Calculated properties

monoclinic Lu15 O24 Sc1 (C2); r²SCAN; highest phonon frequency 632 cm-1; highest longitudinal phonon frequency at gamma 630 cm-1; mean phonon frequency 316 cm-1; Debye temperature of the mean phonon frequency 607 K; widest phonon gap 47 cm-1; zero point energy 58.8 meV/atom